DFT results

With r²SCAN, we obtain for Ag$_3$AuSe$_2$ (R32) a shear modulus of 9.5 GPa, a Young's modulus E of 27.0 GPa, a lateral contraction ratio ν of 0.43, a density of 8.42 g/cm³, a K of 57.0 GPa and an A^U of 4.9. In experiments on Ag3AuSe2 (fischesserite, I4132), the density is 9.05 g/cm³ (calculated from X-ray cell).

Calculations on Sc$_9$HfAl$_2$ (P4/mmm) with r²SCAN yield a worst-axis ρ$_{0λ}$ of 69.5 ×10⁻¹⁶ Ω m².